Formula & Symmetry & Theory & Result \\
\hline
rock-salt TaC & - & LDA & conventional cell volume 86.62 Å³; number of atoms in the cell 8 \\
Ba2LaNbO6 & #12 & PBE & conventional cell volume (20 atoms) 330.5 Å³ \\
NbWMo4 & #156 & PET-MAD-S 1.6 (machine-learned potential) & conventional cell volume 96.72 Å³; number of formula units Z 1; volume per atom 16.12 Å³ \\
CaAuAs & #194 & r2SCAN & conventional cell volume (Z = 2) 134.2 Å³ \\
K2NaRhF6 & #225 & PET-OMat-S+D3(BJ) (machine-learned potential) & conventional cell volume 593.9 Å³; number of formula units Z 4; volume per atom 14.85 Å³ \\
Ba2CuAgCd2S5 & Cm & HSE06 & conventional cell volume (22 atoms) 530.1 Å³; volume per atom 24.10 Å³ \\
HfZrGe2O8 & I-4m2 & MACE-MPA-0 (machine-learned potential) & conventional cell volume 288.9 Å³; number of formula units Z 2 \\
BaFe12O19 & P63/mmc & revPBE & conventional cell volume (64 atoms) 716.2 Å³ \\